Calculated properties

According to LAK, beta-germanium telluride has a unit-cell volume of 227.7 Å³ and a number of formula units Z of 4.